compound & space group & method & result \\
\hline
Zr2HfN3 & I4/mmm & PET-OMAD-S (machine-learned potential) & volume of the conventional unit cell (12 atoms) 139.6 Å³; volume per atom 11.64 Å³ \\
Ni3CoY2As4 & P-4m2 & r²SCAN & volume of the conventional unit cell (Z = 1) 159.0 Å³ \\
Mg2BaO3 & P-3m1 & SevenNet-l3i5 (machine-learned potential) & unit cell volume (Z = 1) 78.77 Å³ \\
TaCs3O2S2 & Imm2 & PET-OMat-S (machine-learned potential) & unit cell volume 611.7 Å³; number of atoms in the cell 16; volume per atom 38.23 Å³ \\
Co & Fm-3m & r²SCAN & unit cell volume (4 atoms) 43.36 Å³ \\
Al12As9Sb2P & Pm & GFN1-xTB (tight binding) & volume of the conventional unit cell (Z = 1) 531.1 Å³; volume per atom 22.13 Å³ \\
AlRbO2 & Fd-3m & LDA & cell volume (Z = 8) 504.0 Å³ \\
Sr2Rh4InGa3 & P-4m2 & r²SCAN & unit cell volume 197.6 Å³; number of formula units Z 1 \\
Hf4N3 & R3m & r2SCAN+rVV10 & cell volume (hexagonal axes) 275.9 Å³; number of atoms in the cell 21 \\
Sn2CdAs2 & I41/amd & r²SCAN & conventional cell volume (20 atoms) 600.4 Å³ \\
heazlewoodite (Ni3S2) & - & r2SCAN+rVV10 & unit-cell volume (hexagonal axes) 194.7 Å³; number of atoms in the cell 15; volume per atom 12.98 Å³ \\
AgZr2C & P63/mmc & PBEsol & unit cell volume 134.6 Å³; number of formula units Z 2; volume per atom 16.82 Å³ \\
Li4MnH6 & Im-3m & r²SCAN & cell volume V 199.5 Å³; number of formula units Z 2 \\
LiBaAs & P-6m2 & r2SCAN+rVV10 & unit cell volume (3 atoms) 80.40 Å³ \\
fcc Fe & - & PET-OMat-S (machine-learned potential) & unit-cell volume (4 atoms) 41.33 Å³ \\
NiLu2O4 & Fmmm & r²SCAN & unit cell volume 320.6 Å³; number of atoms in the cell 28; volume per atom 11.45 Å³ \\